trigonal TaMoFe₄ in P3̄m1 / r2SCAN / logarithmic volume derivative of the magnetic moment: 1.12 / bulk modulus of elasticity: 197 GPa